DFT results

Calculations on Br6Cs2GePb (space group Fm-3m) with r²SCAN+rVV10 shifted to the HSE06 gap yield a direct-transition absorption coefficient α(589 nm) of 6.1 per μm and an ideal PCE at 0.5 μm absorber thickness (direct transitions only) of 30.3 %.
Calculations on O12P3Te2 (space group R-3) with r²SCAN shifted to the HSE06 gap yield a direct-transition absorption coefficient α(589 nm) of 12 per μm.
Calculations on K3Te4V (space group I-43m) with r²SCAN+rVV10 shifted to the HSE06 gap yield a direct-transition absorption coefficient α(589 nm) of 25 per μm and an ideal PCE at 0.5 μm absorber thickness (direct transitions only) of 32.9 %.
Calculations on O4Pt3Tl (space group Fm-3m) with r²SCAN shifted to the HSE06 gap yield a direct-transition absorption coefficient α(589 nm) of 0.00 per μm and an ideal PCE at 0.5 μm absorber thickness (direct transitions only) of 14.3 %.
With r²SCAN+rVV10 shifted to the HSE06 gap, we obtain for AgBi5Se8 (space group F-43m) a direct-transition absorption coefficient α(589 nm) of 9.8 per μm and an ideal PCE at 0.5 μm absorber thickness (direct transitions only) of 23.4 %.